LiI2 (P-1) was studied in SevenNet-l3i5 (machine-learned potential), where its unit-cell volume equals 228.4 Å³ and its number of atoms in the cell equals 6. CoNiCuSn (Pmmm) was studied in r2SCAN, where its cell volume equals 51.20 Å³ and its number of formula units Z equals 1. Within r²SCAN+rVV10, Ag₃BiSe₄ (Cm) is found to have a unit-cell volume (Z = 2) of 377.3 Å³. Within r²SCAN+U, LiFeAsO4 (Pc) is found to have a unit cell volume of 187.0 Å³, a number of formula units Z of 2 and a volume per atom of 13.36 Å³. Within r²SCAN+rVV10, Ag₂GaAlO₄ (P-3m1) is found to have a unit-cell volume of 90.96 Å³ and a number of formula units Z of 1. Within r2SCAN, Ca₇GeNb₈F₄₈ (R3m) is found to have a unit cell volume (hexagonal axes, 192 atoms) of 3625 Å³ and a volume per atom of 18.88 Å³. Within vdW-DF-cx, Al₂TeSe (P-3m1) is found to have a volume of the unit cell of 224.0 Å³ and a number of formula units Z of 2. Within GFN1-xTB (tight binding), Nb₈Mo (I4/mmm) is found to have a unit cell volume (18 atoms) of 337.4 Å³. Within r2SCAN, ScGa3H (Pm-3m) is found to have a unit-cell volume (5 atoms) of 72.60 Å³. ordered Ta₀.₅Nb₀.₅Mo (Cmm2) was studied in PBEsol, where its conventional cell volume (8 atoms) equals 130.9 Å³. Within PET-OMAD-S+D3(BJ) (machine-learned potential), Bi₄SSe₃Te₂ (R3m) is found to have a cell volume V (hexagonal axes) of 831.4 Å³ and a number of atoms in the cell of 30. Ta4Co8AlAg3 (I4/mmm) was studied in PBE, where its unit-cell volume (32 atoms) equals 433.1 Å³ and its volume per atom equals 13.54 Å³. Ta₅Nb₃Pt₄ (I4mm) was studied in r2SCAN, where its cell volume V equals 411.8 Å³, its number of formula units Z equals 2 and its volume per atom equals 17.16 Å³. Within r²SCAN+U, nickel gallate (NiGa₂O₄) (Cm) is found to have a conventional cell volume (112 atoms) of 1135 Å³. Within r²SCANh, nickel orthotellurate (Ni₃TeO₆) (R3) is found to have a unit cell volume (hexagonal axes) of 308.4 Å³ and a number of formula units Z of 3. CrNiTe₂ (P-3m1) was studied in SevenNet-l3i5 (machine-learned potential), where its cell volume (Z = 1) equals 81.73 Å³.